DFT results

Co5Mn (P4/mmm) by HSE03 (remark: doubtful) → magnetic moment per formula unit 12.84 μB